First-principles data

| formula | space group | system | theory | remark | result |
|---|---|---|---|---|---|
| CuGaMg2Se4 | I-42m, no. 121 | H_{i} center, at the chemical potential limit most favorable to the defect | r²SCAN with HSE06 band edges | further charges may be stable | formation energy ΔEf with the Fermi level at the center of the bandgap 1.71 eV |
| Fm-3m Th(100) on Fm-3m BaTe(100) | - | - | r²SCAN+rVV10 | this method failed a lab check: work of separation | interfacial work of separation 0.89 J m⁻² |
| BiMgO6Ru | P-31c, no. 163 | - | r2SCAN meta-GGA | - | one-dimensional rms displacement of Bi atoms at 298 K 0.074 Å; one-dimensional rms displacement of Mg atoms at 298 K 0.085 Å; one-dimensional rms displacement of Ru atoms at 298 K 0.063 Å; one-dimensional rms displacement of O atoms at 298 K 0.081 Å |
| BaOSeZn | P3m1, no. 156 | - | HISS+SOC | - | lowest q = 0 optical phonon frequency ν_opt (minus sign if imaginary) 77.55 1/cm |
| AgSrZn | Imm2, no. 44 | - | PET-OMAD-S (machine-learned potential) | - | formation enthalpy -0.25 eV per atom |
| Bi2O4Sr(0001) surface | R-3m, no. 166 | - | r²SCAN+rVV10 | - | E_vac − E_VBM 4.68 eV |
| TaCu3 | P4/mmm | - | r2SCAN meta-GGA | - | ρ_calc 11.76 g/cm3; E_compound − E_competing phases 90 meV per atom; cohesive energy 4.82 eV per atom; DOS(EF) 0.64 per eV per atom |
| AgCl6Cs2H | P42/mnm, no. 136 | - | r²SCAN+rVV10 | - | electric field gradient Vzz at H 0.37 ×10²¹ V/m²; quadrupole asymmetry parameter for hydrogen 0.06; magnitude of e²qQ/h at the H site 0.026 MHz; max. NQR freq. (H) 0.020 MHz |
| AgSe8Y5 | F-43m, no. 216 | - | r²SCAN+rVV10 and r²SCAN | signs depend on the cell's orientation | piezoelectric coefficient d14 0.9 pC/N |
| Hf3Pd12Al | P4/mmm | - | r2SCAN meta-GGA | - | bare plasma frequency ωpl 2.56 eV; Fermi-surface rms average of vF 6.06 ×10⁵ m/s; ρ0λ product 48.0 ×10⁻¹⁶ Ω m²; lowest free-carrier plasma energy 1.58 eV; highest plasma frequency ωp in any direction 2.93 eV; ρλ along the most favorable axis 36.4 ×10⁻¹⁶ Ω m² |
| Ga4Ir5Sr2 | Fmmm, no. 69 | - | r2SCAN meta-GGA | - | C44 55.9 GPa; C55 70.7 GPa; C66 50.2 GPa |
| Ni6Rh3TaV2 | C2/m, no. 12 | biaxial ε∥ = +3%, (100) plane | r2SCAN meta-GGA | - | unit-cell parameter a 8.848 Å; lattice constant b 5.267 Å; unit-cell edge length c 6.510 Å; ρ_calc 10.33 g/cm3; ⟨dNN⟩ 2.560 Å; shortest bond length from Ta to its first coordination sphere 2.574 Å |
| Br2ILi | P63/mmc, no. 194 | uniaxial strain ∥ [1-100]: +2%, transverse dimensions constant | LAK | - | theoretical minimum direct band gap 1.206 eV |
| As2Ca2GePd4Si | Amm2, no. 38 | - | HSE06 hybrid DFT | - | density of states within about 0.4 eV of the Fermi energy 0.339 states/eV per atom; highest zone-center phonon frequency of the computed cell 338.2 1/cm |
| Sc6SnS4 | Cmcm | 119Sn Mössbauer spectrum | r2SCAN meta-GGA | - | δ(Sn) relative to CaSnO3 or SnO2 1.83 mm/s; Sn Mössbauer ΔEQ 0.55 mm/s; electric field gradient Vzz at Sn -5.94 ×10²¹ V/m²; quadrupole asymmetry parameter for tin 0.84 |
| lanthanum oxychloride (001) (P4/nmm)/praseodymium oxybromide (001) (P4/nmm) heterojunction | - | - | r²SCAN+rVV10 with HSE06 band edges | 4f levels left out | valence band lineup (LaOCl measured from PrOBr) -0.316 eV; conduction band lineup (LaOCl measured from PrOBr) -0.0927 eV |